DFT results

InIrSe₃ (space group P3) | r²SCAN | VBM-referenced center of mass of the occupied Se 4p partial DOS -3.07 eV
K3SbBr6 (space group P21/c) | r2SCAN+rVV10 | VBM-referenced center of mass of the occupied Br 4p partial DOS -1.66 eV
Cs₂PbS₂ (space group P2₁/c) | r2SCAN+rVV10 | VBM-referenced center of mass of the occupied S 3p partial DOS -1.37 eV
Ag₃BiSe₃ (space group R3̄) | r2SCAN+rVV10 | VBM-referenced center of mass of the occupied Se 4p partial DOS -2.66 eV
copper aluminum ditelluride (space group Pm) | r2SCAN+rVV10 | VBM-referenced center of mass of the occupied Te 5p partial DOS -3.23 eV
SrSb₆S₈I₄ (space group P1̄) | r2SCAN+rVV10 | VBM-referenced center of mass of the occupied I 5p partial DOS -1.38 eV
Rb₂TlAgCl₄ (space group Cmcm) | r2SCAN+rVV10 | VBM-referenced center of mass of the occupied Ag 4d partial DOS -1.65 eV | chlorine 3p occupation number per atom 5.7 | VBM-referenced center of mass of the occupied Cl 3p partial DOS -1.44 eV
RbLi₂CeI₆ (space group R3) | r2SCAN+U | VBM-referenced center of mass of the occupied I 5p partial DOS -1.41 eV
NaPb₂ICl₄ (space group C2/m) | r2SCAN+rVV10 | VBM-referenced center of mass of the occupied Cl 3p partial DOS -2.58 eV
KDyMnSe₃ (space group Cmcm) | r2SCAN+rVV10 | VBM-referenced center of mass of the occupied Se 4p partial DOS -2.06 eV
Cs₂SnSe₃ (space group C2/m) | r2SCAN+rVV10 | VBM-referenced center of mass of the occupied Se 4p partial DOS -1.13 eV
NaInSeS (space group I2₁2₁2₁) | r2SCAN+rVV10 | VBM-referenced center of mass of the occupied S 3p partial DOS -1.65 eV
Na2Ga2As3 (space group P21/c) | r²SCAN | VBM-referenced center of mass of the occupied As 4p partial DOS -2.11 eV
K₂Li₂PaSe₄ (space group C2/m) | r2SCAN+rVV10 | VBM-referenced center of mass of the occupied Se 4p partial DOS -2.89 eV
KBaYBr6 (space group P-31c) | r2SCAN+rVV10 | VBM-referenced center of mass of the occupied Br 4p partial DOS -1.11 eV